Simulation summary

| crystal | symmetry | theory | result | experiment |
|---|---|---|---|---|
| Rb2RuF8 | C2/m | r2SCAN shifted to the HSE06 gap | RI at 589 nm (along b) 1.49 | - |
| TlNdP2S7 | #14 | r2SCAN+rVV10 shifted to the HSE06 gap | refractive index nearly perpendicular to (100) at a wavelength of 589 nm 2.49; RI at 589 nm (along b) 2.52; n(589 nm) at 3° from c 2.56 | - |
| CuZnO(AsO4) | #58 | r2SCAN shifted to the HSE06 gap | real part of the refractive index for E ∥ a at 589 nm 3.23; RI at 589 nm (along b) 2.25; nc(589 nm) 2.70 | - |
| C10H10FNO3S | #2 | r2SCAN+rVV10 shifted to the HSE06 gap | principal refractive index at 589 nm (40° from a) 1.59; 589 nm refractive index along an indicatrix axis inclined at 48° to b 1.86; n(589 nm) at 4° from c 2.02 | - |
| Cu4ZrTe4 | #121 | r2SCAN+rVV10 shifted to the HSE06 gap | ordinary refractive index at 589 nm 3.78; nc(589 nm) 3.83 | - |
| CsPuH2Cl8 | #2 | r2SCAN+rVV10 shifted to the HSE06 gap | principal refractive index at 589 nm (38° from a) 1.92; 589 nm refractive index along an indicatrix axis inclined at 40° to b 1.95; n(589 nm) at 39° from c 1.99 | - |
| Rb2La2PaSe6 | #12 | r2SCAN+rVV10 shifted to the HSE06 gap | n(589 nm, E ⊥ ab) 2.10; RI at 589 nm (along b) 2.37; real part of the refractive index for E ∥ a at 589 nm 2.38 | - |
| RbZn2AsH2 | Cmcm | r2SCAN shifted to the HSE06 gap | real part of the refractive index for E ∥ a at 589 nm 2.28; RI at 589 nm (along b) 2.41; nc(589 nm) 2.48 | - |
| 6H-CdI2 | #156 | r2SCAN+rVV10 shifted to the HSE06 gap | ordinary refractive index at 589 nm 2.35; nc(589 nm) 2.32 | CdI2 (phase not stated): refractive index = 2.7 (at 600 nm) |
| YSeF | #166 | r2SCAN shifted to the HSE06 gap | ordinary refractive index at 589 nm 2.32; nc(589 nm) 2.45 | - |
| RbSi3As3 | #55 | r2SCAN+rVV10 shifted to the HSE06 gap | real part of the refractive index for E ∥ a at 589 nm 3.20; RI at 589 nm (along b) 3.04; nc(589 nm) 3.45 | - |
| C10H12CdN10O4S2 | P21/c | r2SCAN+rVV10 shifted to the HSE06 gap | principal refractive index at 589 nm (9° from a) 1.65; RI at 589 nm (along b) 1.65; refractive index (589 nm, nearly ⊥ ab plane) 1.91 | - |